First-principles data

Compound  Symmetry  Case  Method  Remark  Result
Ag<sub>3</sub>In<sub>2</sub>Sn<sub>2</sub>  C2/m  -  DFT (r2SCAN)  -  width of the hyperbolic region 0.00 eV; mean imaginary dielectric constant ε₂ due to interband transitions at wavelengths of 800 to 2500 nm 61
CaY2S4  Pnma  neutral Ca vacancy, Ca-rich  DFT (r2SCAN)  -  change in net magnetic moment 0.0 μ_B
Mn2VSi  Fm-3m  -  DFT (r2SCAN)  -  ħω_p (intraband, unscreened) 3.18 eV; lowest plasmon energy 9.78 eV; solar absorptance α<sub>s</sub> (opaque) 45 %; fraction of daylight transmitted by a 10-nm-thick film 11 %; mean imaginary dielectric constant ε₂ due to interband transitions at wavelengths of 800 to 2500 nm 14
SrEuCmNbO6  P-1  -  DFT (r2SCAN)  -  energy of cohesion 6.38 eV atom⁻¹; ρ 7.74 g/cm^3; net magnetisation 7 μB per formula unit
L12 Mn<sub>3</sub>Pt  Pm-3m  -  hybrid DFT (HSE06)  -  magnetization M 3.3 μB per atom
Y<sub>5</sub>Ga<sub>6</sub>  Cmmm  -  DFT (r2SCAN)  -  plasma energy ħω_p 2.76 eV; rms Fermi velocity ⟨v_F²⟩^(1/2) 3.74 ×10⁵ m/s; resistivity–mean free path product (ρλ) 25.5 ×10⁻¹⁶ Ω m²; minimum unscreened plasma frequency 1.72 eV; ω<sub>p</sub>,max 3.45 eV; figure of merit ρλ along the optimal transport axis 16.3 ×10⁻¹⁶ Ω m²
ScZr<sub>4</sub>N<sub>4</sub>  I4/m  -  DFT (r2SCAN)  -  square root of the Fermi-surface average of v_F² 4.71 10⁵ m/s; a-axis plasma frequency 3.64 eV; Drude plasma frequency for E ∥ b 3.64 eV; c-axis plasma energy ħω_p 4.82 eV
TlCdPS<sub>4</sub>  P2<sub>1</sub>/m  -  r2SCAN + spin-orbit coupling  -  spin-splitting energy ΔE (VB) 0.00 meV; valence-band spin-splitting coefficient α 0.00 eV Å; spin-splitting energy ΔE (CB) 0.00 meV; k-linear conduction-band spin-splitting coefficient 0.00 eV Å
SrFeIrO6  P312  -  DFT (r2SCAN)  -  bulk modulus B<sub>0</sub> 108 GPa
Sr<sub>4</sub>LaMn<sub>5</sub>O<sub>13</sub>  Pm  -  r2SCAN+U  -  elastic modulus c<sub>46</sub> -0.9 GPa
ordered In<sub>0.5</sub>Al<sub>0.5</sub>Bi  I-42d  -  r2SCAN+rVV10  -  magnetization M 0.0 μB per atom
Ca<sub>3</sub>FeAlSi<sub>3</sub>O<sub>12</sub>  Ia-3  -  r2SCAN+U  -  bulk modulus B<sub>0</sub> 163 GPa
AgCuSe  Cmcm  -  DFT (r2SCAN)  -  conduction-band effective mass along b 0.18 m_e; electron effective mass along a 0.52 m_e; effective electron mass in the c direction 0.53 m_e
TiBi(001) surface  P4/nmm  -  rev-vdW-DF2  -  surface energy per unit area 0.2 J/m²
Zn<sub>3</sub>TeS<sub>2</sub>  Cc  Te self-interstitial, in the growth that favours it most  r2SCAN with HSE06 band edges  -  formation energy at the VBM for charge state +2 2.35 eV; formation energy at the VBM for charge state +1 2.66 eV; formation energy at the VBM for charge state 0 3.22 eV
KSmPdO<sub>3</sub>  C2/m  -  DFT (r2SCAN)  -  root-mean-square displacement of K along one axis at 0 K 0.058 Å; root-mean-square displacement of Sm along one axis at 0 K 0.033 Å; root-mean-square displacement of Pd along one axis at 0 K 0.033 Å; root-mean-square displacement of O along one axis at 0 K 0.059 Å
PbSb<sub>2</sub>Te<sub>4</sub>  R-3m  conduction-band electrons  r2SCAN + spin-orbit coupling  The undoped crystal's own electrons and holes change the coefficient by 10 μV/K or more up to 10¹⁸ per cm³ at 300 K, up to 10¹⁹ at 600 K and up to 10²⁰ at 900 K, and the second set's often at heavier doping and lower temperature too. Those values, of which some even have their sign reversed, hang on the gap, and on giving electrons and holes the same relaxation time. r2SCAN usually makes a gap too narrow. HSE06 gives these bands a gap of 0.12 eV  maximum S²σ/τ at 300 K 19 ×10¹⁰ W/(m K² s); maximum S²σ/τ at 600 K 55 ×10¹⁰ W/(m K² s); maximum S²σ/τ at 900 K 84 ×10¹⁰ W/(m K² s)
hexagonal BaAgP(10-12) with a cubic Al(110) overlayer, fit 3  -  -  r2SCAN+rVV10  this method failed a lab check: work of separation  ideal work of separation 1.22 J/m²
Cd2Sn2Sb3As  C2  -  r2SCAN + spin-orbit coupling  The undoped crystal's own electrons and holes change the coefficient by 10 μV/K or more up to 10¹⁹ per cm³ at 300 K, up to 10¹⁹ at 600 K and up to 10²⁰ at 900 K, and the second set's often at heavier doping and lower temperature too. Those values, of which some even have their sign reversed, hang on the gap, and on giving electrons and holes the same relaxation time. r2SCAN usually makes a gap too narrow. HSE06 gives these bands a gap of 0.04 eV  ratio of electrical conductivity to relaxation time along the highest-conductivity axis at 300 K without doping 0.53 ×10¹⁸ per Ω m s; ratio of electrical conductivity to relaxation time along the highest-conductivity axis at 600 K without doping 1.5 ×10¹⁸ per Ω m s; ratio of electrical conductivity to relaxation time along the highest-conductivity axis at 900 K without doping 3.1 ×10¹⁸ per Ω m s; undoped electrical conductivity over relaxation time along the second principal axis at 300 K 0.34 ×10¹⁸ per Ω m s; undoped electrical conductivity over relaxation time along the second principal axis at 600 K 1.1 ×10¹⁸ per Ω m s; undoped electrical conductivity over relaxation time along the second principal axis at 900 K 2.4 ×10¹⁸ per Ω m s
Ca3Pt3Al  Cmcm  -  DFT (r2SCAN)  -  bulk modulus B<sub>0</sub> 77 GPa
ordered Hf<sub>0.5</sub>Zr<sub>0.5</sub>Ga<sub>3</sub>  P4/mmm  -  DFT (r2SCAN)  -  mean imaginary dielectric constant ε₂ due to interband transitions at wavelengths of 800 to 2500 nm 38
PuFeAl  C2/m  -  DFT (r2SCAN)  -  ρ 9.81 g/cm^3; formation energy with respect to competing phases 52 meV per atom; energy of cohesion 4.07 eV atom⁻¹; total density of states (TDOS) at E<sub>F</sub> 0.71 per eV per atom
Ba<sub>2</sub>InRh<sub>3</sub>O<sub>8</sub>  R3m  -  DFT (r2SCAN)  -  formation energy per atom -1.6 eV atom⁻¹
Mg<sub>2</sub>MnTiN<sub>4</sub>  P2/m  -  DFT (r2SCAN)  -  electron DOS mass m<sub>de</sub> 1.4 m_e; CB effective density of states at 300 K 4.2e+19 per cm³; ΔE to next CB (same spin) 0.61 eV; effective hole mass 0.76 m_e; effective hole mass for density of states calculations 0.94 m_e; effective density of states for holes at T = 300 K 2.3e+19 per cm³